| Crystal | Symmetry | System | Method | Sn Mössbauer isomer shift with respect to CaSnO$_{3}$ or SnO$_{2}$ [mm/s] | Mössbauer quadrupole splitting of tin [mm/s] | V$_{zz}$ at the Sn nucleus [×10²¹ V/m²] | EFG asymmetry parameter η at the Sn site |
|---|---|---|---|---|---|---|---|
| Mg$_{2}$InSn | P4/mmm, #123 | 119Sn Mössbauer parameters | r2SCAN | 2.31 | 0.84 | -10.2 | 0.00 |
| TiSnO$_{3}$ | I4/m, #87 | 119Sn Mössbauer parameters | r2SCAN+rVV10 | 3.34 | 2.14 | -25.3 | 0.33 |
| SrMg$_{2}$AuSn | I4mm, #107 | 119Sn Mössbauer parameters | r2SCAN | 1.91 | -1.03 | 12.4 | 0.00 |
| Au$_{8}$SnSb$_{6}$ | P$\bar{1}$, #2 | 119Sn Mössbauer parameters | r2SCAN | 2.60 | 1.40 | -15.6 | 0.70 |